formula	space group	method	result
CdLiPTe4	#82	optB88-vdW	volume of the conventional unit cell (Z = 2) 471.4 Å³
GaAlS2Te	#25	PBEsol	volume of the conventional unit cell 503.1 Å³; number of atoms in the cell 20; volume per atom 25.16 Å³
BaSrMg4Sb4	P-3m1	HSE06	volume of the conventional unit cell 313.4 Å³; number of formula units Z 1; volume per atom 31.34 Å³
HgY2O4	#12	HSE06	volume of the conventional unit cell 414.4 Å³; number of formula units Z 4; volume per atom 14.80 Å³